First-principles data

Crystal, Symmetry, Method, Result
B2 LuIr, Pm-3m, r2SCAN, cell volume 37.10 Å³; number of formula units Z 1; volume per atom 18.55 Å³
orthorhombic lead aluminate, Ama2, MACE-MPA-0 (machine-learned potential), cell volume (Z = 4) 415.7 Å³; volume per atom 14.85 Å³
Ho3InO6, R3, optB86b-vdW, cell volume (hexagonal axes) 418.8 Å³; number of formula units Z 3
tetragonal ZrTiLiIn, P4mm, MACE-MPA-0 (machine-learned potential), cell volume (4 atoms) 74.98 Å³